Q: What does PBE give for quadruple perovskite CaCu₃Ru₄O₁₂?
A: The unit cell volume (40 atoms) is 417.0 Å³.

Task: estimate the r2SCAN result for CdAlBiTe (space group Cm).
Answer: unit cell volume (Z = 2) 268.5 Å³

Q: What does r2SCAN+rVV10 give for KMg₅Pt₂ (space group Immm)?
A: The unit cell volume is 378.2 Å³ and the number of atoms in the cell is 16.

Task: estimate the HSE06 result for ZrTiGe2O8 (space group Immm).
Answer: unit cell volume 250.4 Å³ and number of formula units Z 2

Q: What does r2SCAN+U give for CaV₂O₆ (space group C2/m)?
A: The unit cell volume (18 atoms) is 255.2 Å³ and the volume per atom is 14.18 Å³.

Task: estimate the r2SCAN result for TaCoCuAl (space group F4̄3m).
Answer: unit cell volume 211.6 Å³ and number of atoms in the cell 16

Q: What does HSE06 give for CaSrCd₂ (space group R3m)?
A: The unit cell volume (hexagonal axes) is 439.6 Å³ and the number of formula units Z is 3.

Q: What does SevenNet-l3i5+D3(BJ) (machine-learned potential) give for SbNO₂F₆ (space group Cmmm) (remark: doubtful: it relaxed to a cell whose proportions differ from the given one's by over 8%)?
A: The unit cell volume (Z = 2) is 293.3 Å³.

Q: What does PBE give for TiCo₂Hg (space group Fm3̄m)?
A: The unit cell volume is 222.5 Å³, the number of atoms in the cell is 16 and the volume per atom is 13.91 Å³.

Q: What does PBE give for Pt₅SbPb (space group P4/mmm)?
A: The unit cell volume (7 atoms) is 132.0 Å³.

Q: What does r2SCAN give for Cs2Pt4Cd3 (space group Ibam)?
A: The unit cell volume is 988.6 Å³, the number of formula units Z is 4 and the volume per atom is 27.46 Å³.

Task: estimate the r2SCAN result for NbAl2 (space group P6/mmm).
Answer: unit cell volume 48.52 Å³ and number of atoms in the cell 3